DFT results

With r2SCAN meta-GGA, we obtain for HfRhAu2 (Pmmn) a stiffness coefficient c44 of 64.9 GPa, a stiffness coefficient c55 of 57.4 GPa and a stiffness coefficient c66 of 23.5 GPa.
Calculations on LaTiNbO6 (C2) with r2SCAN meta-GGA yield a stiffness coefficient c11 of 182 GPa, a stiffness coefficient c12 of 73.6 GPa, a stiffness coefficient c13 of 99.8 GPa, a stiffness coefficient c22 of 221 GPa, a stiffness coefficient c23 of 128 GPa and a stiffness coefficient c33 of 230 GPa.
With r2SCAN+rVV10, we obtain for K2Ba3Cu2Sb2S10 (C2/m, no. 12) a stiffness coefficient c46 of -2.8 GPa.
Calculations on CrTiVS4 (Cm, no. 8) with r2SCAN meta-GGA yield a stiffness coefficient c46 of 7.6 GPa.
Calculations on Ca2RhAuN (P4/mmm) with r2SCAN meta-GGA yield a stiffness coefficient c11 of 134 GPa, a stiffness coefficient c12 of 30.8 GPa, a stiffness coefficient c13 of 49.5 GPa, a stiffness coefficient c33 of 344 GPa, a stiffness coefficient c44 of 31.6 GPa and a stiffness coefficient c66 of 32.6 GPa.
With r2SCAN meta-GGA, we obtain for La2Ni3AgSi4 (P-4m2) a stiffness coefficient c11 of 217 GPa, a stiffness coefficient c12 of 58.2 GPa, a stiffness coefficient c13 of 92.4 GPa, a stiffness coefficient c33 of 196 GPa, a stiffness coefficient c44 of 85.6 GPa and a stiffness coefficient c66 of 49.3 GPa.
With r2SCAN+U, we obtain for FeSnIrO6 (P-31c, no. 163) a stiffness coefficient c11 of 329 GPa, a stiffness coefficient c12 of 174 GPa, a stiffness coefficient c13 of 131 GPa, a stiffness coefficient c33 of 210 GPa, a stiffness coefficient c44 of 92.1 GPa and a stiffness coefficient c15 of -12.0 GPa.
Calculations on La8Rh5Cu (I-4, no. 82) with r2SCAN meta-GGA yield a stiffness coefficient c16 of -0.6 GPa.